DFT results

Calculations on Mg$_2$Sr$_2$Sb$_3$ (C2/m, #12) (300 K) with r2SCAN+rVV10 yield a κ$_{lat}$ of 2.2 W/m·K, an isotopically pure lattice thermal conductivity of 2.2 W/m·K, a lattice thermal conductivity including grain-boundary scattering (100 nm grains) of 1.6 W/m·K, a lattice contribution to the thermal diffusivity of 1.7 mm²/s, a C$_V$ per unit volume of 1.28 MJ/(m³ K) and a heat-capacity-weighted mean anharmonic linewidth relative to frequency (%) of 1.3.
With DFT-r2SCAN, we obtain for In$_2$Sr$_6$O (Fm$\bar{3}$m, #225) a volume per atom of 34 Å³ per atom.
Calculations on GaCoO$_3$ (R$\bar{3}$, #148) with r2SCAN+U yield a main component V$_{zz}$ of the EFG tensor at Co of 0.30 ×10²¹ V/m², an asymmetry parameter of the electric field gradient at Co of 0.00, a magnitude of e²qQ/h at the Co site of 3.00 MHz, a max. NQR freq. (Co) of 0.643 MHz, a main component V$_{zz}$ of the EFG tensor at Ga of 3.52 ×10²¹ V/m² and an asymmetry parameter of the electric field gradient at Ga of 0.00.
With r2SCAN+U shifted to the HSE06 gap, we obtain for MnLa$_3$SrLiO$_8$ (Amm2, #38) an index of refraction for a-polarized light (589 nm) of 2.15, a refractive index along the b axis at 589 nm of 2.15 and a real part of the refractive index for E ∥ c at 589 nm of 2.23.
With r2SCAN+U+rVV10, we obtain for MnMg$_3$I$_8$ (R$\bar{3}$m, #166) an electron effective mass in the ab plane of 0.83 m_0 and an electron effective mass along the c axis of 3.6 m_0.
Calculations on mobile holes (h⁺) in ZnSr$_2$TeO$_6$ (C2/m, #12) with r2SCAN with spin–orbit coupling yield a thermoelectric power at room temperature and a carrier density of 1e+18 cm⁻³ of 714 uV/K, a thermoelectric power at room temperature and a carrier density of 1e+19 cm⁻³ of 516 uV/K, a thermoelectric power at room temperature and a carrier density of 1e+20 cm⁻³ of 320 uV/K and a thermoelectric power at room temperature and a carrier density of 1e+21 cm⁻³ of 141 uV/K.
Calculations on SrPbMgH6 (P3m1) with DFT-HSE06 yield a volume per atom of 12 Å³ per atom.
With MACE-MPA-0 (machine-learned potential), we obtain for AuY$_2$LiO$_2$Te$_2$ (P$\bar{4}$m2, #115) (remark: without LO-TO splitting) a highest-frequency Γ mode without LO–TO splitting of 423 1/cm.
Calculations on PdIr$_2$CoSi$_4$ (Pm, #6) with SevenNet-l3i5 (machine-learned potential) yield an E$_{form}$ of -0.6 eV/atom.
Calculations on BiBaS$_3$ (P2$_1$2$_1$2$_1$, #19) with r2SCAN+rVV10 yield an effective mass of holes in the a direction of 0.98 m_0, a hole effective mass along the b axis of 2.3 m_0 and a hole mass parallel to the c-axis of 2.3 m_0.
With r2SCAN with HSE06 band edges, we obtain for a F atom occupying an O lattice site in Sn$_2$Ba$_3$O$_7$ (I4/mmm, #139) (reduced coordinates (0, 0, 0.31), position 4e) (remark: further charges may be stable) a (0/1+) CTL above the VBM of 3.52 eV and a (0/1+) CTL below the CBM of 0.02 eV.
Calculations on ReTi$_2$B$_2$ (P4/mbm, #127) with PBEsol+DMFT at 600 K with a fixed double counting, paramagnetic yield a paramagnetic DMFT band gap of 0.0 eV, a mass enhancement m*/m from DFT+DMFT of 1.06, a Sommerfeld parameter γ per f.u. in dynamical mean-field theory (DMFT) of 2.6 mJ/(mol K²), a DMFT instantaneous local magnetic moment of 1.549 μB and a long-lived local magnetic moment (DMFT) of 0.04 μB.